{"compound": "HfSnO4", "space_group": "P2/c", "method": "r2SCAN meta-GGA", "net magnetisation [μB per formula unit]": 0.00}
{"compound": "CoFe", "space_group": "Pm-3m, cubic", "method": "DFT (PBE)", "net magnetisation [μB per formula unit]": 4.38}
{"compound": "Li2Sn2Te3", "space_group": "P-3m1, trigonal", "method": "r2SCAN meta-GGA", "net magnetisation [μB per formula unit]": 0.00}
{"compound": "NaMgP", "space_group": "P63/mmc", "method": "HSE06 hybrid DFT", "net magnetisation [μB per formula unit]": 0.00}
{"compound": "neptunium antimonide (NpSb)", "space_group": "P4/mmm, tetragonal", "method": "r2SCAN meta-GGA", "remark": "doubtful: it relaxed to a cell whose proportions differ from the given one's by over 8%", "net magnetisation [μB per formula unit]": 4.34}
{"compound": "vanadium pentoxide (V2O5)", "space_group": "P42/mbc, tetragonal", "method": "r²SCAN+rVV10", "net magnetisation [μB per formula unit]": 0.00}
{"compound": "Cs2MoF5", "space_group": "P4/mmm, tetragonal", "method": "TASK", "remark": "not the ground state", "net magnetisation [μB per formula unit]": 3.00}
{"compound": "Y3CuO6", "space_group": "P-1, triclinic", "method": "r²SCANh", "net magnetisation [μB per formula unit]": 0.00}
{"compound": "KTi6N8", "space_group": "P21/m, monoclinic", "method": "DFT (PBEsol)", "net magnetisation [μB per formula unit]": 0.00}
{"compound": "La2FeGe3", "space_group": "Fmmm", "method": "r2SCAN meta-GGA", "net magnetisation [μB per formula unit]": 0.00}
{"compound": "NdGaO3", "space_group": "Pm-3m", "method": "r2SCAN meta-GGA", "remark": "another spin order may be lower", "net magnetisation [μB per formula unit]": 3.0}
{"compound": "Au3SeF", "space_group": "Pmma", "method": "r²SCAN+rVV10", "net magnetisation [μB per formula unit]": 0.00}